Computed values

We ran r2SCAN+rVV10 on La3CuGeSe7 in P63 (at 600 K) and found that its frequency below which phonons contribute 50% of κ_L is 32 1/cm and its frequency below which phonons contribute 90% of κ_L is 77 1/cm. When Ca5In2Sb6 in Pbam (at 600 K) is calculated with r2SCAN+rVV10, the frequency below which phonons contribute 50% of κ_L is 35 1/cm and the frequency below which phonons contribute 90% of κ_L is 90 1/cm.